When Rh2TaIn (space group Fm-3m) is calculated with r2SCAN, the density is 12.90 g/cm³, the cohesive energy is 5.78 eV/atom and the states at Fermi level is 1.00 per eV per atom.

We ran r2SCAN on Hf3Nb4Pt (space group P4mm) and found that its density is 12.10 g/cm³, its cohesive energy is 6.58 eV/atom and its states at Fermi level is 1.201 per eV per atom.

We ran r2SCAN+rVV10 on P-phase Cu2MoS4 and found that its density is 3.93 g/cm³ and its cohesive energy is 4.31 eV/atom.

We ran optB86b-vdW on PrHCl2 (space group P63/mmc) and found that its density is 4.06 g/cm³ and its energy above competing phases is -13 meV/atom.